With GGA-PBEsol, we obtain for tetragonal Au1 Nb8 [I4/mmm] a softest optical mode frequency at q = 0 (negative if unstable) of 98.59 cm-1.
With r²SCAN, we obtain for marcasite-type RuN₂ a free-carrier plasma energy without interband screening of 4.02 eV, a minimum unscreened plasma energy over polarizations of 3.34 eV, a negative of the ratio of the real to the imaginary part of the permittivity at 633 nm of 0.08, a total solar absorptance of an opaque surface of 44 %, a daylight transmittance of a 10 nm film of 23 % and a hyperbolic bandwidth of 0.00 eV.
With a dielectric-dependent hybrid+SOC, we obtain for SrTiO3/KTa0.5Nb0.5O3 on SrTiO3(001) (remark: this method failed a lab check: barrier for electrons) a conduction band offset ΔE_c (positive if lower in the first layer) of -0.456 eV.
With r²SCAN shifted to the HSE06 gap, we obtain for tetragonal F4 Hg1 Na2 [I4₁/amd] an index of refraction at 589 nm for light polarized perpendicular to the c-axis of 1.57 and a refractive index n_c at 589 nm of 1.52.